First-principles data

Pt4SO3 (I-42m) / PET-OMAD-S (machine-learned potential) / cell volume V 222.0 Å³ / number of formula units Z 2
BaMoAgP₃ (barium molybdenum silver phosphide) (P1̄, #2) / DFT-r2SCAN / cell volume V (Z = 12) 1483 Å³
intermetallic MgZr₃Ti₂ (P4/mmm, #123) / DFT-r2SCAN / cell volume V 127.6 Å³ / number of formula units Z 1
CuAl2P5 (Pmn21) / DFT-r2SCAN / cell volume V 300.3 Å³ / number of formula units Z 2
LiUSiO₅ (Cc, #9) / DFT-r2SCAN / cell volume V 443.5 Å³ / number of atoms in the cell 32
rhombohedral NaNbO₃ (R3c, #161) / DFT-PBEsol / cell volume V (hexagonal axes, 30 atoms) 358.0 Å³ / volume per atom 11.93 Å³
intermetallic V₃Ta₅ (P4/mmm, #123) / DFT-PBEsol / cell volume V (Z = 1) 127.5 Å³ / volume per atom 15.94 Å³
intermetallic Rb₂Ag₇ (P3̄m1, #164) / DFT-r2SCAN / cell volume V (9 atoms) 212.2 Å³
TbAlSi₂O₇ (P2₁/c, #14) / r2SCAN+rVV10 / cell volume V (44 atoms) 470.8 Å³
Hg(SH)Br (P6₃mc, #186) / r2SCAN+rVV10 / cell volume V 174.9 Å³ / number of atoms in the cell 8
Rb₂NaMnF₆ (rubidium sodium manganese fluoride) (I4/mmm, #139) / PBE+U / cell volume V (Z = 2) 321.0 Å³ / volume per atom 16.05 Å³
intermetallic Ca₂Al₃Ga₅ (C222, #21) / DFT-r2SCAN / cell volume V 394.5 Å³ / number of formula units Z 2 / volume per atom 19.73 Å³
LiBaBiICl₅ (P1, #1) / PET-OMat-S (machine-learned potential) / cell volume V (9 atoms) 294.4 Å³
NaCeScCl₆ (sodium cerium scandium chloride) (C2/c, #15) / r2SCAN+U / cell volume V (Z = 4) 992.9 Å³
K₃GeTe₃ (C2/c, #15) / r2SCAN+rVV10 / cell volume V (56 atoms) 2055 Å³
intermetallic RuNi (P3m1, #156) / DFT-PBEsol / cell volume V (Z = 3) 72.52 Å³